Calculations on tetragonal CaPd2As2 (I4/mmm) with r2SCAN yield a plasma frequency along the a axis of 4.4 eV and a ħω_p,c of 5.9 eV. Calculations on monoclinic V2Mo5 (C2/m) with r2SCAN yield an unscreened plasma frequency of 7.1 eV, a square root of the mean-square Fermi velocity of 0.74 ×10⁶ m/s, an Allen–Dynes logarithmically averaged phonon energy of 25 meV, a λ-weighted rms phonon frequency √⟨ω²⟩ of 27 meV, a λ⟨(ħω)²⟩ of 200 meV² and a phonon energy at which the cumulative electron-phonon coupling λ(ω) reaches half its total of 27 meV.